Computed values

| Formula | Symmetry | System | Method | Remark | Result |
|---|---|---|---|---|---|
| trigonal Sn₂Mg₂SrBa | P-3m1 | - | r²SCAN | - | energy above hull 57 meV/atom; cohesive energy 2.92 eV/atom; states at Fermi level 0.10 per eV per atom; unenhanced Sommerfeld coefficient 1.38 mJ/(mol K²); density 4.39 g/cm³; formation energy with spin-orbit coupling -0.628 eV/atom |
| rhombohedral Al₇Hf₆ | R-3m | - | a learned potential, harmonic, on a structure that the potential relaxed and DFT didn't | - | ratio of the lowest phonon gap's upper edge to its lower (1 if there is no gap) by a learned potential 1.31; zero-point energy by a learned potential 37.2 meV per atom; vibrational entropy at 298 K by a learned potential 391 J/(mol K) |
| tetragonal Zn₂Rh₂Ba | I4/mmm | - | r²SCAN | - | energy above hull 99 meV/atom; cohesive energy 3.49 eV/atom; states at Fermi level 0.35 per eV per atom; unenhanced Sommerfeld coefficient 4.10 mJ/(mol K²); density 7.74 g/cm³ |
| orthorhombic CoFe₁₄Cr | Cmmm | - | r²SCAN | - | energy above hull 20 meV/atom; cohesive energy 4.61 eV/atom; states at Fermi level 0.50 per eV per atom; unenhanced Sommerfeld coefficient 18.7 mJ/(mol K²); density 7.94 g/cm³ |
| orthorhombic Pd₄SrAs₂ | Cmmm | - | r²SCAN | - | energy above hull 32 meV/atom; cohesive energy 4.09 eV/atom; states at Fermi level 0.40 per eV per atom; unenhanced Sommerfeld coefficient 6.58 mJ/(mol K²); density 8.45 g/cm³ |
| cubic SnCu₆Y₁₂ | Im-3 | - | r²SCAN | - | energy above hull 13 meV/atom; cohesive energy 4.27 eV/atom; states at Fermi level 0.75 per eV per atom; unenhanced Sommerfeld coefficient 33.4 mJ/(mol K²); density 5.38 g/cm³; formation energy with spin-orbit coupling -0.262 eV/atom |
| hexagonal Nb₂AlB₆ | P6/mmm | - | PBEsol+DMFT | - | electronic heat capacity coefficient γ 5.355 mJ/(mol K²) |
| NaBa3NbO6 | R-3c | - | r²SCAN | - | vibrational entropy (50 K) 26 J/(mol K); vibrational entropy (100 K) 89 J/(mol K); vibrational entropy (200 K) 205 J/(mol K); vibrational entropy (298 K) 293 J/(mol K); vibrational entropy (600 K) 468 J/(mol K); vibrational entropy (1000 K) 604 J/(mol K) |
| orthorhombic AuY₇S₅ | Cmcm | - | r²SCAN | - | energy above hull 2 meV/atom; cohesive energy 5.54 eV/atom; states at Fermi level 0.50 per eV per atom; unenhanced Sommerfeld coefficient 15.2 mJ/(mol K²); density 5.50 g/cm³; formation energy with spin-orbit coupling -1.930 eV/atom |
| orthorhombic CuIr₂Sm₂ | Immm | - | r2SCAN, quasi-harmonic to first order, at constant pressure, with the electrons' part, if any | - | heat capacity at constant pressure at 300 K by r2SCAN 126.0 J/(mol K) |
| Zr2MoSi6 | C222 | (001) surface, 20.0 Å film | PBEsol+DMFT | - | electronic heat capacity coefficient γ 8.100 mJ/(mol K²) |
| orthorhombic AlGaPt₄Sc₂ | Amm2 | - | r²SCAN | - | energy above hull 37 meV/atom; cohesive energy 5.81 eV/atom; states at Fermi level 0.50 per eV per atom; unenhanced Sommerfeld coefficient 9.36 mJ/(mol K²); density 12.16 g/cm³; formation energy with spin-orbit coupling -1.126 eV/atom |
| TiVMo2 | P4/mmm | - | r²SCAN | - | energy above hull 64 meV/atom; cohesive energy 5.22 eV/atom; states at Fermi level 1.30 per eV per atom; unenhanced Sommerfeld coefficient 12.28 mJ/(mol K²); density 8.05 g/cm³ |
| Ag₅Zn₈ with Cu substituted for 2 of the 10 Ag atoms | - | - | r²SCAN | - | volume change on forming from the elements -1.39 %; heat of formation -0.0514 eV/atom; energy above competing phases 0.0020 eV/atom |
| tetragonal SnNi₂La₂SiAs₂ | P4mm | (001) plane strained biaxially by +1% | PBEsol+DMFT | - | electronic heat capacity coefficient γ 13.672 mJ/(mol K²) |
| a-Fe–B–P (74 at.% Fe, 8 at.% B and 18 at.% P) | - | - | r²SCAN | a learned potential made the glass | vibrational entropy at 300 K 3.19 k_B per atom; zero-point energy 44.4 meV/atom |